[HSE06 hybrid DFT] intermetallic Nb5VMo2 (#5): cell volume = 265.8 Å³, number of formula units Z = 2
[r2SCAN meta-GGA] lanthanum lutetium oxide (#161): cell volume (hexagonal axes, Z = 6) = 450.0 Å³